Calculations on Ni$_{16}$Ta$_6$Ge$_7$ (space group Fm-3m, #225) with DFT-r2SCAN yield a C$_{abs}$/V of a small sphere in water (400–700 nm) of 14 μm²/μm³ and a C$_{abs}$/V of a small sphere in water (700–1350 nm) of 4.9 μm²/μm³. With r²SCAN+rVV10 with HSE06 band edges, we obtain for a GaP(100) (F-43m)/Cu$_2$ZnSnS$_4$(100) (I-4) stack a ΔE$_v$ (GaP relative to Cu$_2$ZnSnS$_4$) of -0.203 eV and a ΔE$_c$ (GaP relative to Cu$_2$ZnSnS$_4$) of 0.680 eV. Calculations on K3Ca2PaS6 (space group C2/m) with r²SCAN+rVV10 yield a calculated VBM–CBM gap of 2.47 eV. Calculations on In$_3$ZnSr$_3$ (space group C2/m, #12) with DFT-r2SCAN (remark: metallic, and in good metals electrons carry most of the heat) yield a B/G of 2.04, a longitudinal elastic wave velocity (v$_l$) of 3.33 km/s, a transverse elastic wave velocity v$_t$ of 1.81 km/s, a mean sound velocity v$_m$ of 2.02 km/s, a T$_D$ of 190 K and a κ$_L$,min of 0.38 W/(m·K). With DFT-PBEsol, we obtain for ScYC (space group P2/m, #10) (+0.8% uniaxial strain parallel to [010]) an average DOS within approximately ±0.2 eV of the Fermi level of 0.920 states/eV per atom, a strain energy of 0.665 meV/atom and a longitudinal stress in uniaxial tension (+) or compression (−) of 1.101 GPa. With DFT-r2SCAN, we obtain for CdEuB$_5$O$_{10}$ (space group P2$_1$/c, #14) an effective valence band density of states (300 K) of 1e+21 per cm³, a valence-band separation E$_{v1}$ − E$_{v2}$ within the VBM spin channel of 0.00 eV and an energy separation between the spin-up and spin-down valence-band maxima of 0.04 eV. Calculations on RbBrO$_3$ (rubidium bromate) (space group R3m, #160) with DFT-r2SCAN yield a principal component of the electric field gradient at the rubidium site of 1.72 ×10²¹ V/m², an asymmetry parameter of the electric field gradient at Rb of 0.00, a magnitude of C$_Q$(Rb) of 5.55 MHz, a frequency of the uppermost Rb NQR line of 2.78 MHz, a principal component of the electric field gradient at the bromine site of -46.1 ×10²¹ V/m² and an asymmetry parameter of the electric field gradient at Br of 0.00. Calculations on the TaC(110)/Al$_3$Sc(111) interface with r²SCAN+rVV10 yield a separation work of 3.73 J m⁻², an adhesion work (no more than twice the surface energy of the metal) of 3.00 J m⁻², a contact angle θ of 0 deg and an interlayer distance at the interface of 1.92 Å. With r²SCAN+rVV10, we obtain for Ag$_2$BaRbTe$_4$ (space group I4mm, #107) a n(Te 5s) per atom summed over filled states of 1.9, an occupied Te 5s band centre relative to E$_F$ of -10.90 eV, a n(Te 5p) per atom summed over filled states of 4.7 and an occupied Te 5p band centre relative to E$_F$ of -2.39 eV. With PBEsol+DMFT, we obtain for InCu$_4$Co (space group F-43m, #216) ((001) biaxial strain, ε = +0.8%) (remark: doubtful: the result may have an error that comes from the set-up or the analysis) a largest screened d-shell local moment in the paramagnetic phase of 1.417 μB, a maximum short-time (τ = 0) d-shell moment of 1.775 μB and a QP mass enhancement of 4.116. With DFT-r2SCAN, we obtain for KGdW2O8 (space group C2/c) an elastic stiffness C46 of -15.2 GPa. With DFT-r2SCAN, we obtain for Bi$_2$Pt$_2$O$_7$ (bismuth platinate) (space group Fd-3m, #227) a shortest Pt–O distance of 2.03 Å and a shortest Bi–O distance of 2.26 Å.